Computed values

Compound & Space group & Case & Functional & Calculated smallest direct gap [eV] \\
\hline
trigonal AlB$_2$N$_3$ & P3m1, no. 156 & at p = 5 GPa & LDA & 3.997 \\
MgLa2SiO6 & C2/m & - & MS1 & 4.511 \\